PBEsol gives orthorhombic Zr2CaTeO8 in Cmmm ((001) in-plane biaxial strain of +3%) a lowest optical phonon frequency at Γ (imaginary shown as negative) of 96.13 1/cm.
r2SCAN+rVV10 predicts that rhombohedral C12H28Br12Cu6N4Pb in R-3 has an average Bader charge of N of -1.07 e, an average Bader charge of H of 0.15 e, an average Bader charge of Pb of 1.19 e, an average Bader charge of Cu of 0.50 e, an average Bader charge of C of 0.25 e and an average Bader charge of Br of -0.61 e.
r2SCAN+rVV10 gives monoclinic C6H6ONBr in P21 an electric field gradient Vzz at O of 16.3 ×10²¹ V/m², an asymmetry parameter of the electric field gradient at O of 0.95, an O quadrupolar coupling magnitude of 10.1 MHz, a highest O NQR frequency of 2.69 MHz, an electric field gradient Vzz at N of -8.52 ×10²¹ V/m² and an asymmetry parameter of the electric field gradient at N of 0.18.
r2SCAN gives monoclinic Pt2Mg in C2/m an unscreened intraband plasma energy of 4.79 eV, a minimum unscreened plasma energy over polarizations of 3.93 eV, a −ε1/ε2 at 633 nm of 0.28, a solar-weighted absorptance of an optically thick sample of 35 %, a fraction of daylight transmitted by a 10-nm-thick film of 24 % and a spectral width of the hyperbolic regime of 0.00 eV.
r2SCAN+rVV10 predicts that monoclinic Y6Sb3AsSe2 in C2/m has an Y 4d PDOS at EF (states/eV/Y atom) of 0.45, a Sb 5s PDOS at EF (states/eV/Sb atom) of 0.003, a Sb 5p PDOS at EF (states/eV/Sb atom) of 0.091, an As 4s PDOS at EF (states/eV/As atom) of 0.004, an As 4p PDOS at EF (states/eV/As atom) of 0.066 and a Se 4p PDOS at EF (states/eV/Se atom) of 0.054.
r2SCAN+rVV10 predicts that monoclinic Ag3Y2GeTe6 in C2/m has an average volume per atom of 27.7 Å3/atom.
HSE06 predicts that triclinic SrZrP2O8 in P-1 has a calculated bandgap energy of 6.10 eV.
r2SCAN+rVV10 shifted to the HSE06 gap predicts that rhombohedral Mo2Ta2O11 in R-3m has a threshold energy for direct absorption of 1 per micrometer of 4.40 eV, a calculated absorption onset relative to the band gap of 0.34 eV, a threshold energy for direct absorption of 10 per micrometer of 4.80 eV, a 589 nm absorption coefficient due to k-conserving transitions of 0.00 per μm and an ideal solar cell efficiency for a 0.5 μm thick absorber with direct absorption only of 0.0 %.
Experiment gives Cu2S (P43212) a density of 5.93 g/cm³ (tetragonal, quenched high-pressure form, specific gravity). Experiment gives Cu2S (phase not stated) a cohesive energy of 3.55 eV per atom (heats of formation). r2SCAN predicts that tetragonal dicopper sulfide has an energy above the ground-state hull of 25 meV per atom, an E_coh of 3.78 eV atom⁻¹ and a mass per unit volume of 6.05 g/cm³.
Boltzmann equation in r2SCAN+U+rVV10 gives VClF2 in C2/m (temperature: 300) (remark: without scattering by spins) a directionally averaged κL at room temperature (BTE, r2SCAN+U) of 5.99 W/mK, a lowest directional κL at room temperature (r2SCAN+U, phonon BTE) of 0.90 W/mK and a κL,max/κL,min (300 K, r2SCAN+U+vdW) of 10.6.
When Hf2InC (P63/mmc) is measured, the Debye temperature is 330 K (211 MAX phase, calorimetric). PBE0 predicts that hafnium indium carbide MAX phase has a TD of 392 K.
r2SCAN+D3(BJ) predicts that trigonal HgAcO6I in P312 ((0001) in-plane biaxial strain of -3%) has a lowest optical phonon frequency at Γ (imaginary shown as negative) of -61.77 1/cm, a direction-averaged optical dielectric constant of 3.775, a polarization-averaged long-wavelength refractive index of 1.943 and a signed birefringence (nε − nω) of -0.094.